{"compound": "TiCuAl", "space_group": "P4/nmm", "method": "HISS", "near-Fermi-level density of states (DOS, window half-width ≈ 0.2 eV) [states/eV per atom]": 0.489}
{"compound": "(1 1 0)-oriented cubic CuNiMg2 surface", "space_group": "Fm-3m", "system": "6.5 Å thick", "method": "optPBE-vdW", "near-Fermi-level density of states (DOS, window half-width ≈ 0.2 eV) [states/eV per atom]": 0.504}
{"compound": "tetragonal Bi2Pb4O", "space_group": "I4/mmm", "system": "in the unit cell of Ca4Bi2O", "method": "WC", "near-Fermi-level density of states (DOS, window half-width ≈ 0.2 eV) [states/eV per atom]": 0.254}
{"compound": "Zn3Al5", "space_group": "Cmmm", "method": "HISS+SOC", "near-Fermi-level density of states (DOS, window half-width ≈ 0.2 eV) [states/eV per atom]": 0.269}
{"compound": "(1 1 0)-oriented tetragonal GaNb surface", "space_group": "I41/amd", "system": "7.7 Å thick", "method": "r2SCAN+SOC", "near-Fermi-level density of states (DOS, window half-width ≈ 0.2 eV) [states/eV per atom]": 0.514}
{"compound": "rhombohedral TaLa2MgO6", "space_group": "R-3", "system": "under biaxial strain of -3% in the (11-20) plane", "method": "r2SCAN meta-GGA", "near-Fermi-level density of states (DOS, window half-width ≈ 0.2 eV) [states/eV per atom]": 0.364, "energy relative to the unstrained structure [meV/atom]": 22.76, "average in-plane stress (tensile positive) [GPa]": -10.01}
{"compound": "Lu2SnSe", "space_group": "R-3m", "method": "SCAN+rVV10", "near-Fermi-level density of states (DOS, window half-width ≈ 0.2 eV) [states/eV per atom]": 0.372, "average band velocity magnitude at E_F [10⁵ m/s]": 4.741}
{"compound": "TiAl7", "space_group": "Fm-3m", "method": "DFT-LDA", "near-Fermi-level density of states (DOS, window half-width ≈ 0.2 eV) [states/eV per atom]": 0.648}
{"compound": "CaCuBi", "system": "(110) film, about 9 Å thick, with Ba for the outermost Ca", "method": "MS0", "near-Fermi-level density of states (DOS, window half-width ≈ 0.2 eV) [states/eV per atom]": 0.194}
{"compound": "hexagonal Al3La2Ge", "space_group": "P-6m2", "system": "in the unit cell of Sr2Al3Ge", "method": "r2SCAN meta-GGA", "near-Fermi-level density of states (DOS, window half-width ≈ 0.2 eV) [states/eV per atom]": 0.454, "ħω_p (directional average) [eV]": 3.458, "Drude ħω_p (ab-plane component) [eV]": 3.691, "c-axis Drude plasma frequency [eV]": 2.935, "ρ × λ (directional average) [10⁻¹⁶ Ω m²]": 22.55, "ab-plane ρ × λ [10⁻¹⁶ Ω m²]": 19.86}
{"compound": "Y2Pd3ZnSi4", "space_group": "P-4m2", "system": "+1% biaxial strain in the (001) plane", "method": "r2SCAN+D3(BJ)", "near-Fermi-level density of states (DOS, window half-width ≈ 0.2 eV) [states/eV per atom]": 0.273, "energy relative to the unstrained structure [meV/atom]": 1.082, "average in-plane stress (tensile positive) [GPa]": 1.143}
{"compound": "V6IrGe", "space_group": "Pm-3", "method": "r2SCAN-L", "near-Fermi-level density of states (DOS, window half-width ≈ 0.2 eV) [states/eV per atom]": 1.056}